First-principles data

r2SCAN with HSE06 band edges predicts that a bismuth interstitial in YBiO<sub>3</sub> in Pnma (in the growth that favours it most) (remark: further charges may be stable) has a formation energy at the VBM for charge state -2 of 11.30 eV and a formation energy at the VBM for charge state -3 of 13.46 eV.
r2SCAN with HSE06 band edges gives substitutional zirconium on the lanthanum site in LaAgOTe in P4/nmm (in the growth that favours it most) a formation energy at the VBM for charge state +1 of 0.29 eV and a formation energy at the VBM for charge state -1 of 3.74 eV.
r2SCAN+rVV10 with HSE06 band edges predicts that a vacant sulfur site in WMoSe<sub>2</sub>S<sub>2</sub> in P-6m2 (in the growth that favours it most) (remark: further charges may be stable) has a formation energy at the VBM for charge state 0 of 2.27 eV, a formation energy at the VBM for charge state -1 of 3.28 eV and a formation energy at the VBM for charge state -2 of 5.12 eV.
r2SCAN with HSE06 band edges predicts that Li on Sr's site in BaSrCu2Se2F2 in P4mm (in the growth that favours it most) has a formation energy at the VBM for charge state 0 of 1.11 eV and a formation energy at the VBM for charge state -1 of 1.21 eV.